KS6Br in P-1, triclinic | r2SCAN+rVV10 | hole mass (at 24° from a): 1.1 m_e | hole mass (at 7° from [1−11]): 2.6 m_e | hole mass (at 24° from the normal to the ac plane): 3.5 m_e
Y(OH)2Cl in P21/m, monoclinic | r2SCAN+rVV10 | hole mass (at 5° from a): 0.78 m_e | hole mass (along b): 3.5 m_e | hole mass (at 5° from the normal to the ab plane): 4.0 m_e
NpI2Br2 in P2/m, monoclinic | r2SCAN+rVV10 | hole mass (along b): 0.68 m_e | hole mass (at 14° from [10−1]): 3.6 m_e | hole mass (at 16° from [101]): 20 m_e
cesium lanthanum yttrium sulfide (Cs3LaY2S6) in C2/m, monoclinic | r2SCAN+rVV10 | hole mass (along a): 0.93 m_e | hole mass (along b): 0.94 m_e | hole mass (normal to the ab plane): 4.1 m_e
Na3Sr2YbSb2As in Amm2, orthorhombic | r2SCAN+rVV10 | hole mass (along a): 25 m_e
barium silver arsenide (BaAgAs) in P-6m2, hexagonal | r2SCAN+rVV10 | hole mass (in the ab plane): 0.15 m_e | hole mass (along c): 0.86 m_e
FeAsP in P21/c | DFT-r2SCAN | hole mass (normal to the ab plane): 1.6 m_e | hole mass (along b): 1.7 m_e | hole mass (along a): 3.7 m_e
Pr2H2Br3Cl in P3m1 | r2SCAN+rVV10 | hole mass (in the ab plane): 1.7 m_e | hole mass (along c): 1.8 m_e
silver gold sulfide (AgAu3S2) in R-3m, rhombohedral | r2SCAN+rVV10 | hole mass (in the ab plane): 0.87 m_e | hole mass (along c): 1.3 m_e
potassium dysprosium holmium selenide (K3Dy2HoSe6) in C2/m, monoclinic | r2SCAN+rVV10 | hole mass (along b): 0.49 m_e | hole mass (along a): 0.49 m_e | hole mass (normal to the ab plane): 3.0 m_e
PdZrF6 in R-3 | DFT-r2SCAN | hole mass (in the ab plane): 14 m_e | hole mass (along c): 11 m_e
RbB3O5 in P212121, orthorhombic | DFT-r2SCAN | hole mass (along c): 8.2 m_e | hole mass (along b): 9.8 m_e | hole mass (along a): 26 m_e
BaMgZnV2O8 in Iba2, orthorhombic | DFT-r2SCAN | hole mass (along c): 11 m_e | hole mass (along b): 12 m_e | hole mass (along a): 13 m_e
AgFe(CO3)2 in R-3, rhombohedral | r2SCAN+U | hole mass (in the ab plane): 6.0 m_e | hole mass (along c): 6.1 m_e
calcium tungsten oxide (Ca2WO5) in C2, monoclinic | DFT-r2SCAN | hole mass (at 8° from c): 1.2 m_e | hole mass (at 8° from the normal to the bc plane): 5.0 m_e | hole mass (along b): 17 m_e
strontium lanthanum manganese oxide (Sr4LaMn5O15) in C2/m, monoclinic | r2SCAN+U | hole mass (along b): 0.13 m_e | hole mass (at 23° from the normal to the ab plane): 0.17 m_e | hole mass (at 4° from [10−1]): 2.5 m_e